DFT results

According to DFT (r2SCAN), monoclinic Ta6NbW2 (C2/m, monoclinic) has a resistivity times mean free path along worst axis of 10.9 ×10⁻¹⁶ Ω m².
At the r²SCAN+rVV10 level, rhombohedral Tl2O (R-3m, rhombohedral) shows a highest phonon frequency of 410 cm-1, a mean phonon frequency of 117 cm-1, a Debye temperature of the mean phonon frequency of 224 K, a widest phonon gap of 37 cm-1, a zero point energy of 21.7 meV/atom and an isochoric specific heat at 298 K of 0.170 J/(g K).